According to MACE-MPA-0+D3(BJ) (machine-learned potential), La5 O9 Y1 (P3m1) has a unit cell volume of 235.4 Å³ and a number of atoms in the cell of 15.
At the HSEsol level, Al1 Pt4 Zn3 (I4/mmm) shows a unit cell volume (Z = 2) of 222.3 Å³ and a volume per atom of 13.89 Å³.
At the DFT (PBEsol) level, Sc2Ni6Ge (C2/m) shows a unit cell volume (18 atoms) of 234.2 Å³.
At the PET-OMat-S (machine-learned potential) level, Mn2SnTe4 (Cmmm) (remark: not the ground state) shows a unit cell volume (14 atoms) of 388.4 Å³.